KNd(SO4)2 (space group P-1); r²SCAN; B/G ratio: 1.62; longitudinal sound velocity: 4.30 km s⁻¹; transverse wave speed cT: 2.50 km s⁻¹; mean acoustic wave velocity: 2.78 km s⁻¹; Debye characteristic temperature: 350 K; theoretical minimum κL: 0.93 W/(m K)
Hf4InN (space group P2/m); r²SCAN; bulk modulus K: 137 GPa
B1 ErAs, positive charge carriers (holes); HSE06; thermopower S with 1e+18 carriers/cm³ at 600 K: -10 uV/K; thermopower S with 1e+19 carriers/cm³ at 600 K: -10 uV/K; thermopower S with 1e+20 carriers/cm³ at 600 K: -8 uV/K; thermopower S with 1e+21 carriers/cm³ at 600 K: 24 uV/K
Ca3Ni4Cu4 (space group I-43m); r²SCAN; calcium electric field gradient (Vzz): -3.52 ×10²¹ V/m²; EFG asymmetry parameter η at the Ca site: 0.00; size of the Ca NMR quadrupolar coupling CQ: 3.47 MHz; highest Ca NQR frequency: 0.744 MHz; nickel electric field gradient (Vzz): -1.12 ×10²¹ V/m²; EFG asymmetry parameter η at the Ni site: 0.00
inverse Heusler Fe2CoGa; r²SCAN; modulus of elasticity in shear: 58 GPa; E: 157 GPa
Sr23MgHf4O32 (space group Cmmm); r²SCAN; heat of formation: -3.15 eV per atom
SmPN2 (space group Pmmn); r²SCAN; atomic volume: 16.6 Å^3/atom
Mn7AuN2 (space group P4/mmm); r²SCAN; ρλ along the worst axis: 23.3 ×10⁻¹⁶ Ω m²; spin polarization P of the electric current: 12 %
Y2GeMoO8 (space group I-4); r²SCAN; average Bader volume of Y: 11.8 Å3; average Bader volume of Ge: 7.2 Å3; average Bader volume of Mo: 9.3 Å3; average Bader volume of O: 12.9 Å3
CsBe2TiF8 (space group P-1); r2SCAN+U; magnetization: 0.064 T
CaYPd2Al4 (space group Amm2); r²SCAN; energy width ΔE of the hyperbolic window: 0.00 eV; mean ε2 over 800–2500 nm (interband only, no Drude term): 31
Ba2ZnHfS5 (space group Cmc2_1); r2SCAN and r2SCAN+rVV10 (remark: signs depend on the cell's orientation); 51 component of the linear electro-optic tensor r: 1.59 pm/V; 13 component of the linear electro-optic tensor r: 1.17 pm/V; 33 component of the linear electro-optic tensor r: -0.60 pm/V; 23 component of the linear electro-optic tensor r: -0.38 pm/V; 42 component of the linear electro-optic tensor r: 0.19 pm/V
Mg2PN3 (space group Cmc21), Cu on Mg's site; r2SCAN with HSE06 band edges; luminescence band width at room temperature for capture of an electron by the defect with charge 0: 0.57 eV
SrCrAmO4 (space group I4mm); r2SCAN+U; VB1–VB2 splitting in the spin channel of the VBM: 0.07 eV
C14H17BF2N4 (space group P-1); r2SCAN+rVV10; ΔE_hull: 198 meV per atom; cohesive energy: 4.87 eV per atom; calculated density: 1.43 g/cm3
Mg2Ga2S5 (space group P-3m1), negative charge carriers (e⁻); HSE06 + spin-orbit coupling; maximum power factor per unit relaxation time (PF/τ) at room temperature: 5.3 ×10¹⁰ W/(m K² s); maximum power factor per unit relaxation time (PF/τ) at 600 K: 21 ×10¹⁰ W/(m K² s); maximum power factor per unit relaxation time (PF/τ) at 900 K: 45 ×10¹⁰ W/(m K² s)
Al2CuInO5 (space group P3m1), on the lattice of Sc2CuInO5; rev-vdW-DF2; optical reflectivity at a wavelength of 589 nm: 11.37 %; refractive index at a wavelength of 589 nm: 1.871; extinction coefficient κ (λ = 589 nm): 0.450; refractive index at a wavelength of 193 nm: 2.006; extinction coefficient κ (λ = 193 nm): 0.919
Zn2SiS4 (space group I-4); r2SCANh; heat of formation: -0.90 eV per atom
In2AlSb3 (space group I-4m2), antisite Sb on the In sublattice (SbIn); r2SCAN+rVV10 with HSE06 band edges; E_ZPL (hole capture, initial charge 0): 0.54 eV; relaxation energy for hole capture in charge state 0: 0.16 eV; mean phonon energy of the q → q + 1 hole-capture transition with q = 0: 18 meV; classical hole capture barrier from the configuration coordinate diagram (initial charge 0): 0.22 eV; emission peak energy for radiative hole capture in charge state 0: 0.38 eV; photoluminescence linewidth at room temperature for recombination of a valence-band hole with the defect in charge state 0: 0.22 eV
Ti8In2Sb (space group C2/m); r²SCAN; density of states at the Fermi energy: 0.50 per eV per atom
NiPt4Cu3 (space group I4/mmm); r²SCAN; distance between the nearest nickel and platinum atoms: 2.62 Å; distance between the nearest platinum and copper atoms: 2.62 Å
FeAl3 (space group Cmcm); r²SCAN; Drude plasma frequency: 2.13 eV; square root of the mean-square Fermi velocity: 3.31 ×10⁵ m/s; ρ0 × λ: 42.1 ×10⁻¹⁶ Ω m²; ωp,min: 1.48 eV; maximum plasma energy ħω_p: 2.81 eV; ρλ product along the best axis: 27.2 ×10⁻¹⁶ Ω m²
V4SiAs2 (space group I4/mcm); r2SCAN + spin-orbit coupling; magneto-crystalline anisotropy energy density K_MCA: -0.39 MJ/m³; magnetocrystalline energy: -0.063 meV per magnetic atom
Sc2PdAl3 (space group R-3m); r²SCAN; Drude plasma frequency: 4.40 eV; square root of the mean-square Fermi velocity: 4.56 ×10⁵ m/s; ρ0 × λ: 12.4 ×10⁻¹⁶ Ω m²; ωp,min: 4.29 eV; maximum plasma energy ħω_p: 4.62 eV; ρλ product along the best axis: 10.9 ×10⁻¹⁶ Ω m²
Cs6Na3F2 (space group P4/mbm); r2SCAN+rVV10; calculated density: 2.69 g/cm3; cohesive energy: 1.82 eV per atom
RbVBr3 (space group P63/mmc); r2SCAN + spin-orbit coupling; V orbital moment for magnetization along the c axis: -0.005 Bohr magnetons; V orbital moment for magnetization along the b axis: -0.003 Bohr magnetons
TaNbRh2Pt2Zn2 (space group C222); SevenNet-l3i5 (machine-learned potential) (remark: without LO-TO splitting); highest Γ-point phonon frequency: 205 cm^-1
Zr4TaNbN6 (space group Pm); r²SCAN; ΔE vs. competing phases: 53 meV per atom; DOS at the Fermi level: 0.07 per eV per atom
NiRh2Pt6 (space group C2/m); r²SCAN; heat of formation: -0.04 eV per atom
SrAu5Al3 (space group Cmcm); r²SCAN; volume-normalised absorption cross-section of a small spherical particle in water over 400–700 nm: 21 μm²/μm³; volume-normalised absorption cross-section of a small spherical particle in water over 700–1350 nm: 3.9 μm²/μm³
La4AgGeN (space group Cmcm); r²SCAN; distance between the nearest lanthanum and nitrogen atoms: 2.54 Å; distance between the nearest lanthanum and silver atoms: 2.89 Å; distance between the nearest lanthanum and germanium atoms: 3.05 Å
Na3LaEr2Te6 (space group C2/m); r2SCAN+rVV10; La 5d PDOS per atom integrated over occupied states: 1.9; La 4f PDOS per atom integrated over occupied states: 0.2; VBM-referenced center of mass of the occupied La 4f partial DOS: -1.02 eV; Er 5d PDOS per atom integrated over occupied states: 1.8; Te 5s PDOS per atom integrated over occupied states: 1.7; VBM-referenced center of mass of the occupied Te 5s partial DOS: -10.13 eV